DFT results

Y$_{4}$MgS$_{7}$(001) surface in Cm, No. 8 by r2SCAN+rVV10 → surface energy σ 0.90 J/m^2
RhPtCu$_{2}$(11$\bar{2}$0) surface in R3m, No. 160, film thickness 4.0 Å by r2SCAN → DOS within ~0.2 eV of E$_{F}$ 1.259 states/eV per atom